formula, space group, system, method, remark, r2SCAN activation energy for NH3 dissociation from the gas phase [eV]
In4Ce3Ge, #140, (211) surface, r2SCAN, "on (211), with the saddle 0.20 eV below the gas", 0.00